Calculated properties

compound, space group, method, result
GeRbS3Sc, "P21/m, no. 11", r2SCAN+rVV10, electron effective mass for density of states calculations 1.2 m_e; effective density of states at the conduction band edge at 300 K 3.1e+19 per cm³; energy of the next conduction band above the lowest one 0.10 eV; valence-band hole effective mass 1.2 m_e; effective hole mass for density of states calculations 3.9 m_e; effective DOS N_v (T = 300 K) 1.9e+20 per cm³
NaTl2USe4, P2/m, r2SCAN+rVV10, electron effective mass for density of states calculations 5.6 m_e; effective density of states at the conduction band edge at 300 K 3.4e+20 per cm³; spacing of the two lowest conduction bands in the spin channel of the CBM 0.07 eV; valence-band hole effective mass 1.1 m_e; effective hole mass for density of states calculations 1.7 m_e; effective DOS N_v (T = 300 K) 5.7e+19 per cm³
CsF10In3, "Pmma, no. 51", r²SCAN, electron effective mass for density of states calculations 0.47 m_e; effective density of states at the conduction band edge at 300 K 8.1e+18 per cm³; energy of the next conduction band above the lowest one 2.19 eV; valence-band hole effective mass 12 m_e; effective hole mass for density of states calculations 16 m_e; effective DOS N_v (T = 300 K) 1.6e+21 per cm³
Na3ScPu2S6, C2/m, r²SCAN, electron effective mass for density of states calculations 18 m_e; effective density of states at the conduction band edge at 300 K 2e+21 per cm³; spacing of the two lowest conduction bands in the spin channel of the CBM 0.00 eV; effective hole mass for density of states calculations 22 m_e; effective DOS N_v (T = 300 K) 2.6e+21 per cm³; separation of the two highest valence bands in the VBM spin channel 0.00 eV
NaP2PrS6, "P21/c, no. 14", r²SCAN, electron effective mass for density of states calculations 4.2 m_e; effective density of states at the conduction band edge at 300 K 2.1e+20 per cm³; energy of the next conduction band above the lowest one 0.00 eV; valence-band hole effective mass 2.5 m_e; effective hole mass for density of states calculations 5.1 m_e; effective DOS N_v (T = 300 K) 2.9e+20 per cm³
CsKS3U, "C2/c, no. 15", r2SCAN+rVV10, electron effective mass for density of states calculations 9.5 m_e; effective density of states at the conduction band edge at 300 K 7.4e+20 per cm³; spacing of the two lowest conduction bands in the spin channel of the CBM 0.10 eV; opposite-spin CB edge relative to the overall CB minimum 0.89 eV; valence-band hole effective mass 14 m_e; effective hole mass for density of states calculations 7.3 m_e
CuF4Sr, "I41/a, no. 88", r²SCAN, electron effective mass for density of states calculations 22 m_e; effective density of states at the conduction band edge at 300 K 2.7e+21 per cm³; spacing of the two lowest conduction bands in the spin channel of the CBM 3.03 eV; valence-band hole effective mass 42 m_e; effective hole mass for density of states calculations 42 m_e; effective DOS N_v (T = 300 K) 6.9e+21 per cm³
BaCoNbO5, C2/c, r2SCAN+U, electron effective mass for density of states calculations 10 m_e; effective density of states at the conduction band edge at 300 K 8.3e+20 per cm³; spacing of the two lowest conduction bands in the spin channel of the CBM 0.00 eV; valence-band hole effective mass 4.7 m_e; effective hole mass for density of states calculations 7.7 m_e; effective DOS N_v (T = 300 K) 5.3e+20 per cm³
Br6RuSe2, "C2/m, no. 12", r2SCAN+rVV10, electron effective mass for density of states calculations 2.1 m_e; effective density of states at the conduction band edge at 300 K 7.7e+19 per cm³; energy of the next conduction band above the lowest one 0.39 eV; valence-band hole effective mass 1.8 m_e; effective hole mass for density of states calculations 1.9 m_e; effective DOS N_v (T = 300 K) 6.4e+19 per cm³
Y3ZrO6, R-3, r²SCAN, electron effective mass for density of states calculations 2.2 m_e; effective density of states at the conduction band edge at 300 K 8.2e+19 per cm³; energy of the next conduction band above the lowest one 0.30 eV; valence-band hole effective mass 1.6 m_e; effective hole mass for density of states calculations 1.5 m_e; effective DOS N_v (T = 300 K) 4.7e+19 per cm³
CaF8HfLi2, "I-4, no. 82", r²SCAN, electron effective mass for density of states calculations 28 m_e; effective density of states at the conduction band edge at 300 K 3.8e+21 per cm³; energy of the next conduction band above the lowest one 0.91 eV; valence-band hole effective mass 9.7 m_e; effective hole mass for density of states calculations 20 m_e; effective DOS N_v (T = 300 K) 2.3e+21 per cm³
KBiCd2F8, Pmmm, r²SCAN, electron effective mass for density of states calculations 1.0 m_e; effective density of states at the conduction band edge at 300 K 2.5e+19 per cm³; energy of the next conduction band above the lowest one 1.05 eV; valence-band hole effective mass 3.3 m_e; effective hole mass for density of states calculations 5.4 m_e; effective DOS N_v (T = 300 K) 3.2e+20 per cm³
U2Sn2S7, Imm2, r²SCAN, electron effective mass for density of states calculations 13 m_e; effective density of states at the conduction band edge at 300 K 1.2e+21 per cm³; spacing of the two lowest conduction bands in the spin channel of the CBM 0.01 eV; valence-band hole effective mass 1.3 m_e; effective hole mass for density of states calculations 2.2 m_e; effective DOS N_v (T = 300 K) 8.3e+19 per cm³
CoGdKO3, "Cmcm, no. 63", r2SCAN+U, electron effective mass for density of states calculations 1.8 m_e; effective density of states at the conduction band edge at 300 K 6.1e+19 per cm³; spacing of the two lowest conduction bands in the spin channel of the CBM 1.00 eV; opposite-spin CB edge relative to the overall CB minimum 1.17 eV; valence-band hole effective mass 2.0 m_e; effective hole mass for density of states calculations 2.8 m_e
C3H8CuN2O4, P21/c, r2SCAN+rVV10, electron effective mass for density of states calculations 18 m_e; effective density of states at the conduction band edge at 300 K 1.9e+21 per cm³; spacing of the two lowest conduction bands in the spin channel of the CBM 0.00 eV; valence-band hole effective mass 20 m_e; intralayer hole effective mass 29 m_e; effective hole mass for density of states calculations 13 m_e
Zn3In2O6, P1, r²SCAN, electron effective mass for density of states calculations 0.20 m_e; effective density of states at the conduction band edge at 300 K 2.2e+18 per cm³; energy of the next conduction band above the lowest one 1.35 eV; valence-band hole effective mass 2.2 m_e; effective hole mass for density of states calculations 3.9 m_e; effective DOS N_v (T = 300 K) 1.9e+20 per cm³
Tutton salt Tl2Zn(SeO4)2·6H2O, -, r²SCAN, electron effective mass for density of states calculations 1.2 m_e; effective density of states at the conduction band edge at 300 K 3.4e+19 per cm³; energy of the next conduction band above the lowest one 0.02 eV; valence-band hole effective mass 4.5 m_e; effective hole mass for density of states calculations 4.9 m_e; effective DOS N_v (T = 300 K) 2.7e+20 per cm³
F6IrLiPd, "P-31c, no. 163", r²SCAN, electron effective mass for density of states calculations 36 m_e; effective density of states at the conduction band edge at 300 K 5.4e+21 per cm³; spacing of the two lowest conduction bands in the spin channel of the CBM 0.00 eV; valence-band hole effective mass 10 m_e; effective hole mass for density of states calculations 18 m_e; effective DOS N_v (T = 300 K) 1.9e+21 per cm³
KNp3O12Rb4, "Im-3m, no. 229", r²SCAN, electron effective mass for density of states calculations 25 m_e; effective density of states at the conduction band edge at 300 K 3.1e+21 per cm³; spacing of the two lowest conduction bands in the spin channel of the CBM 0.45 eV; effective hole mass for density of states calculations 27 m_e; effective DOS N_v (T = 300 K) 3.4e+21 per cm³; separation of the two highest valence bands in the VBM spin channel 0.60 eV
CaF5Mn, "C2/c, no. 15", r2SCAN+U, electron effective mass for density of states calculations 9.4 m_e; effective density of states at the conduction band edge at 300 K 7.2e+20 per cm³; spacing of the two lowest conduction bands in the spin channel of the CBM 0.00 eV; valence-band hole effective mass 4.1 m_e; effective hole mass for density of states calculations 9.2 m_e; effective DOS N_v (T = 300 K) 7e+20 per cm³
calcium hexafluoroarsenate (Ca(AsF6)2), "P-4m2, no. 115", r2SCAN+rVV10, electron effective mass for density of states calculations 0.83 m_e; effective density of states at the conduction band edge at 300 K 1.9e+19 per cm³; energy of the next conduction band above the lowest one 1.05 eV; valence-band hole effective mass 6.1 m_e; effective hole mass for density of states calculations 7.6 m_e; effective DOS N_v (T = 300 K) 5.3e+20 per cm³
Cs2O6PuRb3, "C2/m, no. 12", r²SCAN, electron effective mass for density of states calculations 11 m_e; effective density of states at the conduction band edge at 300 K 9e+20 per cm³; spacing of the two lowest conduction bands in the spin channel of the CBM 0.00 eV; opposite-spin CB edge relative to the overall CB minimum 0.18 eV; valence-band hole effective mass 3.8 m_e; effective hole mass for density of states calculations 5.1 m_e
strontium tellurate (SrTeO4), "I41/a, no. 88", r²SCAN, electron effective mass for density of states calculations 0.49 m_e; effective density of states at the conduction band edge at 300 K 8.7e+18 per cm³; energy of the next conduction band above the lowest one 1.82 eV; valence-band hole effective mass 8.4 m_e; effective hole mass for density of states calculations 15 m_e; effective DOS N_v (T = 300 K) 1.5e+21 per cm³
LiPbCrCl6, P-31c, r2SCAN+U, electron effective mass for density of states calculations 4.3 m_e; effective density of states at the conduction band edge at 300 K 2.2e+20 per cm³; spacing of the two lowest conduction bands in the spin channel of the CBM 0.01 eV; valence-band hole effective mass 0.91 m_e; effective hole mass for density of states calculations 0.82 m_e; effective DOS N_v (T = 300 K) 1.9e+19 per cm³